Calculations on K₂LaPuS₄ (space group P2/m, #10) with r²SCAN+rVV10 yield a plutonium site moment of 4.74 Bohr magnetons.
With r²SCAN with spin–orbit coupling, we obtain for holes in wurtz-stannite Ag₂CdSiS₄ a maximum power factor per unit relaxation time (PF/τ) at 300 K of 6.2 ×10¹⁰ W/(m K² s), a maximum power factor per unit relaxation time (PF/τ) at 600 K of 18 ×10¹⁰ W/(m K² s) and a maximum power factor per unit relaxation time (PF/τ) at 900 K of 26 ×10¹⁰ W/(m K² s).
Calculations on P63/mmc La(0001) on P63/mmc MoSe2(0001) with r²SCAN+rVV10 (remark: this method failed a lab check: work of separation) yield an ideal work of separation (W_sep) of 1.32 J m-2.
With r²SCAN, we obtain for HfTiNbPt (space group P4mm, #99) an avg. Bader charge (Hf) of 1.17 e, an avg. Bader charge (Ti) of 1.11 e, an avg. Bader charge (Nb) of -0.49 e and an avg. Bader charge (Pt) of -1.78 e.